Calculated properties

Q: What does r2SCAN give for Ca2Ni3B6 [Cmmm]?
A: The Im ε_inter at ħω = 0.5 eV is 24, the Im ε_inter at ħω = 0.75 eV is 46, the Im ε_inter at ħω = 1 eV is 47, the Im ε_inter at ħω = 1.25 eV is 38, the Im ε_inter at ħω = 1.5 eV is 26 and the Im ε_inter at ħω = 2 eV is 17.

Task: estimate the r2SCAN result for Ni4Zn3 [R-3].
Answer: Im ε_inter at ħω = 3 eV 7.4 and Im ε_inter at ħω = 5 eV 7.9

Task: estimate the r²SCAN+rVV10 result for SrEuAu2Sb2 [P-3m1].
Answer: Im ε_inter at ħω = 0.5 eV 17, Im ε_inter at ħω = 0.75 eV 17, Im ε_inter at ħω = 1 eV 11, Im ε_inter at ħω = 1.25 eV 8.1, Im ε_inter at ħω = 1.5 eV 7.0 and Im ε_inter at ħω = 2 eV 23

Q: What does r2SCAN give for LaPt3AuB [P6/mmm]?
A: The Im ε_inter at ħω = 3 eV is 11 and the Im ε_inter at ħω = 5 eV is 7.5.